First-principles data

- rhombohedral SrPdGe2 (strontium palladium germanide) (R-3m): DFT-r2SCAN reflectance (450 nm) 41 %, reflectance (550 nm) 44 %, reflectance (633 nm) 48 %, reflectance (650 nm) 49 %
- triclinic MgMn4O8 (magnesium manganese oxide) (P-1): DFT-HSE06 computed band gap 2.5 eV
- monoclinic GeTa2O6 (Cc): DFT-r2SCAN (remark: signs depend on the cell's orientation) Pockels coefficient (r42) 1.60 pm/V, Pockels coefficient (r23) 1.24 pm/V, Pockels coefficient (r62) 1.16 pm/V, Pockels coefficient (r21) 0.76 pm/V
- triclinic Ca2TiSnSi2O10 (P-1), Al replacing Si (Al_Si), in the growth that favours it most: r2SCAN with HSE06 band edges formation energy with Fermi level in mid gap 0.75 eV
- trigonal Ba5Pt2O9 (barium platinum oxide) (P321), Cl replacing O (Cl_O), site 6g at 0.18 0.49 0.03: r2SCAN with HSE06 band edges unpaired electrons (charge +1) 0.00, unpaired electrons (charge 0) 1, unpaired electrons (charge -1) 0.00
- orthorhombic MgSO4 (Cmcm): DFT-r2SCAN density 3.02 g/cm³, energy above competing phases -79 meV/atom, cohesive energy 4.79 eV/atom; vs expt.: density = 2.93 g/cm³; MgSO4 (phase not stated): cohesive energy = 2708.1 kJ/mol (enthalpy of atomisation at 298 K)
- tetragonal ordered In0.625Ga0.375Te (I4/mmm), neutral Ga-on-Te antisite (Ga_Te) (next to 1 Ga and 5 In), 32-atom cell: DFT-HSE06 density of states within about 0.4 eV of the Fermi level 0.327 states/eV per atom
- Cu2MgSiSe2S2 (C2): DFT-r2SCAN distance to the next valence band 0.00 eV
- β-NaFeO2: r2SCAN+U distance to the next valence band of its spin 0.00 eV
- rhombohedral intermetallic Co2NiCu (R-3m): DFT-r2SCAN nearest neighbours (Co–Co) 2.46 Å, nearest neighbours (Cu–Cu) 2.46 Å, nearest neighbours (Ni–Ni) 2.46 Å
- BaZn3(BO3)2F2 (P-3): DFT-r2SCAN electron density of states mass 0.46 m_e, effective density of conduction states at 300 K 7.7e+18 per cm³, distance to the next conduction band 2.27 eV, hole mass 3.7 m_e, hole density of states mass 16 m_e, effective density of valence states at 300 K 1.6e+21 per cm³
- orthorhombic PtIr2TeSe5 (Pnma): DFT-r2SCAN bulk modulus 70 GPa